Computed values

Within r²SCAN with spin–orbit coupling, NbCrGe (No. 189) is found to have a spin-only saturation magnetization μ₀M_s of 0.59 T.
YFe2Si2 (No. 139) was studied in r²SCAN with spin–orbit coupling, where its spin-only saturation magnetization μ₀M_s equals 0.75 T.
Within r²SCAN with spin–orbit coupling, Ti2TaNb (No. 216) is found to have a spin-only saturation magnetization μ₀M_s of 0.31 T.
CrRh5Cu2 (No. 139) was studied in r²SCAN with spin–orbit coupling, where its spin-only saturation magnetization μ₀M_s equals 0.15 T.
Within r²SCAN with spin–orbit coupling, Pt2MnIn (No. 139) is found to have a spin-only saturation magnetization μ₀M_s of 0.79 T.
Fe4Ni5 (No. 71) was studied in r²SCAN with spin–orbit coupling, where its spin-only saturation magnetization μ₀M_s equals 1.74 T.
La3Co4Al2 (C2/m) was studied in r²SCAN with spin–orbit coupling, where its spin-only saturation magnetization μ₀M_s equals 0.34 T.
Within r²SCAN with spin–orbit coupling, Hf2FeCo (No. 123) is found to have a spin-only saturation magnetization μ₀M_s of 0.22 T.
Within r²SCAN with spin–orbit coupling, Fe13Co3 (No. 38) is found to have a spin-only saturation magnetization μ₀M_s of 2.51 T.
Within r²SCAN with spin–orbit coupling, Ta5VFe4 (No. 123) is found to have a spin-only saturation magnetization μ₀M_s of 0.20 T.
Within r²SCAN with spin–orbit coupling, Y3VFe8 (No. 160) is found to have a spin-only saturation magnetization μ₀M_s of 0.85 T.
Within r²SCAN with spin–orbit coupling, NiRhCu3 (Cc) is found to have a spin-only saturation magnetization μ₀M_s of 0.15 T.